DFT results

Within HSE06 hybrid DFT, H as an interstitial at the interface of Si0.75Ge0.25 on Si(110) (1.19×10¹⁴ per cm²) (remark: the alloy is an ordered stand-in) is found to have an energy relative to the main interface site (as an interstitial, in the interior of Si) of 0.01 eV, an energy relative to the main interface site (as an interstitial, in the interface) of 0.00 eV and an energy relative to the main interface site (as an interstitial, in the interior of Si0.75Ge0.25) of 0.01 eV.